Computed values

Q: What does r2SCAN shifted to the HSE06 gap give for K2PoTeO6 (Fm-3m)?
A: The refractive index at long wavelengths is 2.14, the electronic permittivity is 4.59, the refractive index at 589 nm is 2.25, the onset of direct absorption at 1 per μm is 3.46 eV, the computed onset above band gap is 1.46 eV and the onset of direct absorption at 10 per μm is 3.74 eV.

Q: What does r2SCAN+U shifted to the HSE06 gap give for Zn$_2$NiIrO$_6$ (No. 14)?
A: The refractive index at long wavelengths is 3.27, the electronic permittivity is 10.7, the refractive index at 589 nm is 3.55, the birefringence at long wavelengths is 0.597, the birefringence at 589 nm is 0.990 and the onset of direct absorption at 1 per μm is 1.43 eV.

Task: estimate the r2SCAN+U shifted to the HSE06 gap result for CuFeCrO$_4$ (No. 91).
Answer: refractive index at long wavelengths 2.14, electronic permittivity 4.58, refractive index at 589 nm 2.20, birefringence at long wavelengths 0.110, birefringence at 589 nm 0.120 and Abbe number 25

Q: What does r2SCAN shifted to the HSE06 gap give for Ac$_3$NpO$_6$Cl$_3$ (No. 176)?
A: The refractive index at long wavelengths is 2.02, the electronic permittivity is 4.07, the refractive index at 589 nm is 2.06, the birefringence at long wavelengths is 0.052, the birefringence at 589 nm is 0.062 and the Abbe number is 30.